r2SCAN gives the Sr$_{Hf}$–Mg$_{Hf}$ complex in monoclinic HfO$_2$ (space group P2$_1$/c) (remark: Mg_Hf–Sr_Hf(-4) may not be converged) an E$_b$ for (Mg$_{Hf}$–Sr$_{Hf}$)$^{4-}$ from Mg$_{Hf}^{2-}$ + Sr$_{Hf}^{2-}$ (energy cost of separating the pair) of -0.61 eV.